Q: What does DFT-HSE06 give for Ga-site Ni (Ni(Ga)) in CaGa2Se4 in I422, tetragonal?
A: The acceptor level (0/-1) above E_v is 0.62 eV, the acceptor level (0/-1) below E_c is 2.00 eV, the double acceptor level (-1/-2) above E_v is 2.36 eV and the double acceptor level (-1/-2) below E_c is 0.26 eV.

Q: What does DD-RSH-CAM give for W-site In (In(W)) in 2H-WS2 in P6_3/mmc, hexagonal (remark: further charges may be stable)?
A: The acceptor level (0/-1) above E_v is 0.48 eV and the acceptor level (0/-1) below E_c is 1.14 eV.

Task: estimate the DFT-HSE06 result for a substitutional Al dopant paired with a substitutional In dopant (Al(Si)–In(Si)) in c-Si.
Answer: acceptor level (0/-1) above E_v 0.63 eV, acceptor level (0/-1) below E_c 0.52 eV, double acceptor level (-1/-2) above E_v 1.13 eV and double acceptor level (-1/-2) below E_c 0.01 eV

Task: estimate the r²SCAN with HSE06 band edges result for Cu vacancy in stannite Cu2CdGeSe4 in I-42m.
Answer: acceptor level (0/-1) above E_v 0.05 eV and acceptor level (0/-1) below E_c 0.80 eV

Q: What does r²SCAN with HSE06 band edges give for Be-site Al (Al(Be)) in BaBe2Si2O7 in Pmn2_1, orthorhombic?
A: The transition level (+1/-1) above E_v is 6.28 eV, the transition level (+1/-1) below E_c is 1.36 eV, the transition level (-1/-3) above E_v is 7.44 eV and the transition level (-1/-3) below E_c is 0.20 eV.

Q: What does DFT-r2SCAN give for Mg on Hf's site next to Si on Hf's site in monoclinic HfO2 in P21/c (remark: some electrons of Mg_Hf–Si_Hf(-3) may be the host's own; some electrons of Mg_Hf–Si_Hf(-4) may be the host's own; Mg_Hf–Si_Hf(-4) may not be converged)?
A: The transition level (-3/-4) above E_v is 4.90 eV.

Q: What does DFT-r2SCAN give for Ti-site Mg paired with H in an interstitial position (Mg(Ti)–H(i)) in anatase TiO2 (remark: the host may rearrange around Mg_Ti–H_i(+1))?
A: The transition level (+1/-1) above E_v is 0.22 eV.

Q: What does r²SCAN with HSE06 band edges give for In-site Mg (Mg(In)) in ScInO3 in R-3, rhombohedral (remark: further charges may be stable)?
A: The acceptor level (0/-1) above E_v is 1.04 eV and the acceptor level (0/-1) below E_c is 3.84 eV.

Task: estimate the PBE0 result for Y-site Hf paired with the O vacancy (Hf(Y)–V(O)) in bixbyite Y2O3.
Answer: triple donor level (+3/+2) above E_v 3.26 eV, double donor level (+2/+1) above E_v 4.17 eV, donor level (+1/0) above E_v 5.45 eV, acceptor level (0/-1) above E_v 5.73 eV and double acceptor level (-1/-2) above E_v 5.94 eV

Q: What does r²SCAN with HSE06 band edges give for interstitial Sn in Ca2SnO4 in Pbam (remark: further charges may be stable)?
A: The donor level (+1/0) above E_v is 3.37 eV and the donor level (+1/0) below E_c is 1.13 eV.

Task: estimate the DFT-HSE06 result for the As self-interstitial (As(i)) in AuAsO4 in C2/c, monoclinic.
Answer: transition level (+3/+1) above E_v 0.23 eV and transition level (+3/+1) below E_c 3.48 eV

Q: What does DFT-HSE06 give for Ag vacancy in Ag2GaBS4 in I-4 (site 2c at 0 0.5 0.25)?
A: The acceptor level (0/-1) above E_v is 0.14 eV and the acceptor level (0/-1) below E_c is 2.68 eV.

Task: estimate the DFT-r2SCAN result for Ga-site B paired with the Ga self-interstitial (B(Ga)–Ga(i)) in alpha-GaN (remark: the host may rearrange around B_Ga–Ga_i(-1)).
Answer: acceptor level (0/-1) above E_v 2.61 eV

Q: What does r²SCAN with HSE06 band edges give for Sc-site Co (Co(Sc)) in wolframite-type ScTaO4 in P2/c, monoclinic?
A: The acceptor level (0/-1) above E_v is 2.30 eV, the acceptor level (0/-1) below E_c is 3.50 eV, the double acceptor level (-1/-2) above E_v is 4.95 eV and the double acceptor level (-1/-2) below E_c is 0.85 eV.

Q: What does r²SCAN+rVV10 with HSE06 band edges give for Li on Mg's site in Mg3CdTe4 in P-4m2 (site 2f at 0.5 0.5 0.25) (remark: further charges may be stable)?
A: The acceptor level (0/-1) above E_v is 0.55 eV and the acceptor level (0/-1) below E_c is 2.22 eV.

Task: estimate the r²SCAN+rVV10 with HSE06 band edges result for Mg-site Cr (Cr(Mg)) in MgCd3Te4 in Amm2, orthorhombic.
Answer: donor level (+1/0) above E_v 0.38 eV, donor level (+1/0) below E_c 1.54 eV, acceptor level (0/-1) above E_v 1.39 eV and acceptor level (0/-1) below E_c 0.53 eV